Simulation summary

amorphous Mg39Al35Si26 oxide; r2SCAN+rVV10 (remark: a learned potential made the glass); electronic dielectric constant 2.66; static dielectric constant ε_0 7.65
Al₂₂.₆Si₁₀.₉Ca₅.₄O₆₁.₁ glass; r2SCAN+rVV10 (remark: a learned potential made the glass); electronic dielectric constant 2.63; static dielectric constant ε_0 7.60
amorphous Si oxynitride with 83% N; r2SCAN+rVV10 (remark: a learned potential made the glass); electronic dielectric constant 3.80; static dielectric constant ε_0 7.77
Ta₁₂.₆Al₁₂Ti₈.₆O₆₆.₈ glass; r2SCAN+rVV10 (remark: a learned potential made the glass); electronic dielectric constant 3.98; static dielectric constant ε_0 15.8
Si₃Te₅Se₂ glass; r2SCAN+rVV10 (remark: a learned potential made the glass); electronic dielectric constant 7.89; static dielectric constant ε_0 11.1
amorphous Si oxynitride with 32% N; r2SCAN+rVV10 (remark: a learned potential made the glass); electronic dielectric constant 2.75; static dielectric constant ε_0 5.20
Al₃₃Ba₈.₈O₅₈.₂ glass; r2SCAN+rVV10 (remark: a learned potential made the glass); electronic dielectric constant 2.81; static dielectric constant ε_0 9.57
Si–Al–Hf–O–N glass (16.2 at.% Si, 12.5 at.% Al, 11.7 at.% Hf, 29.8 at.% O and 29.8 at.% N); r2SCAN+rVV10 (remark: a learned potential made the glass); electronic dielectric constant 4.06; static dielectric constant ε_0 10.9
amorphous Ge41Sb7Se28S24; r2SCAN+rVV10 (remark: a learned potential made the glass); electronic dielectric constant 10.2; static dielectric constant ε_0 23.5
Sn₂₄.₅Zn₈.₃Hf₃.₂O₆₃.₉ glass; r2SCAN+rVV10 (remark: a learned potential made the glass); electronic dielectric constant 4.22; static dielectric constant ε_0 14.3
GeAsTeSe glass (atomic ratio Ge:As:Te:Se = 32:12:28:28); r2SCAN+rVV10 (remark: a learned potential made the glass); electronic dielectric constant 11.5; static dielectric constant ε_0 18.9
amorphous Si84B16 oxynitride with 52% N; r2SCAN+rVV10 (remark: a learned potential made the glass); electronic dielectric constant 3.13; static dielectric constant ε_0 6.01
In₁₉.₅Ge₇.₄Sn₅W₃.₅O₆₄.₆ glass; r2SCAN+rVV10 (remark: a learned potential made the glass); electronic dielectric constant 4.02; static dielectric constant ε_0 14.1
Si–Al–O–N glass (26.4 at.% Si, 13 at.% Al, 36.9 at.% O and 23.6 at.% N); r2SCAN+rVV10 (remark: a learned potential made the glass); electronic dielectric constant 3.11; static dielectric constant ε_0 7.20
Al₃₄.₈Li₈.₇O₅₆.₅ glass; r2SCAN+rVV10 (remark: a learned potential made the glass); electronic dielectric constant 2.72; static dielectric constant ε_0 8.43
Sn₂₁.₉Zn₁₇.₂O₆₀.₉ glass; r2SCAN+rVV10 (remark: a learned potential made the glass); electronic dielectric constant 4.31; static dielectric constant ε_0 15.7
amorphous Si63Li25Na12 oxide; r2SCAN+rVV10 (remark: a learned potential made the glass); electronic dielectric constant 2.25; static dielectric constant ε_0 5.51
Sr–B–Al–Si–O–N glass (14.2 at.% Sr, 12.8 at.% B, 10.5 at.% Al, 8.2 at.% Si, 31.5 at.% O and 22.8 at.% N); r2SCAN+rVV10 (remark: a learned potential made the glass); electronic dielectric constant 3.22; static dielectric constant ε_0 9.36
amorphous In79Mg21 oxide; r2SCAN+rVV10 (remark: a learned potential made the glass); electronic dielectric constant 4.32; static dielectric constant ε_0 15.9
Sn₂₁.₄In₉.₃Ga₅O₆₄.₃ glass; r2SCAN+rVV10 (remark: a learned potential made the glass); electronic dielectric constant 4.28; static dielectric constant ε_0 16.5
amorphous In48Sn25Ga18Al9 oxide; r2SCAN+rVV10 (remark: a learned potential made the glass); electronic dielectric constant 4.12; static dielectric constant ε_0 15.4
Zn₂₅.₂In₁₀Sn₈.₂O₅₆.₆ glass; r2SCAN+rVV10 (remark: a learned potential made the glass); electronic dielectric constant 4.42; static dielectric constant ε_0 15.9
GeS₃ glass; r2SCAN+rVV10 (remark: a learned potential made the glass); electronic dielectric constant 4.36; static dielectric constant ε_0 5.64
a-SiO2-La2O3 (molar ratio 97.4:2.6); r2SCAN+rVV10 (remark: a learned potential made the glass; the cells have voids); electronic dielectric constant 2.20; static dielectric constant ε_0 4.28